NaGdF4 [I41/a] by PBE => net magnetic moment 7.00 μB per formula unit
Li2CrF5 [C2/c] by PBE+U (remark: another spin order may be lower) => total magnetic moment per formula unit 3.00 μB
Sr2NiO4 [I4/mmm] by r²SCAN+U => magnetic moment 0.00 μB per formula unit
α-platinic oxide [P-3m1] by r²SCAN+U => total spin moment 0.00 μB/formula unit